First-principles data

orthorhombic Al4 C1 Fe8 (space group Pmm2) was studied in DFT-r2SCAN, where its 3d-projected local density of states at the Fermi level per eV per iron atom equals 0.62, its 3p-projected local density of states at the Fermi level per eV per aluminum atom equals 0.20 and its 2p-projected local density of states at the Fermi level per eV per carbon atom equals 0.14.